Computed values

crystal; symmetry; theory; result
lanthanum gold silicide LaAu₆Si₂; P4/mmm; CHGNet 0.3.0 (machine-learned potential); "conventional cell volume 173.3 Å³; number of atoms in the cell 9"
ruthenium silicide Ru₅Si; P2/m; HSE; "conventional cell volume (Z = 1) 79.28 Å³; volume per atom 13.21 Å³"
Au₂HgGeS₂Se₂; C2; GGA-PBEsol; conventional cell volume (16 atoms) 386.0 Å³
ordered CdSe₀.₇₅S₀.₂₅; Amm2; GAM; "conventional cell volume 508.8 Å³; number of atoms in the cell 16"
niobium phosphide NbP₂; C2/m; SCAN+rVV10; "conventional cell volume (Z = 4) 190.3 Å³; volume per atom 15.86 Å³"
Sc₃Sb₂S; P-3m1; GGA-PBEsol; "conventional cell volume 130.6 Å³; number of atoms in the cell 6"
ordered Cd₀.₅Zn₀.₅Se; Cm; GGA-PBE; conventional cell volume (16 atoms) 436.0 Å³
HfTaN2; P-6m2; MACE-MPA-0 (machine-learned potential); "conventional cell volume 44.29 Å³; number of atoms in the cell 4"
V3W5; P4/mmm; GGA-PBEsol; "conventional cell volume 116.6 Å³; number of atoms in the cell 8"
SrZrO3; R-3; rigid-ion Morse (force field); conventional cell volume (hexagonal axes, Z = 6) 463.3 Å³
cotunnite-type PbBr2; Pnma; SCAN; "conventional cell volume 372.7 Å³; number of formula units Z 4"
intermetallic MgNbCo₂; Fm-3m; r²SCAN; "conventional cell volume (16 atoms) 218.0 Å³; volume per atom 13.62 Å³"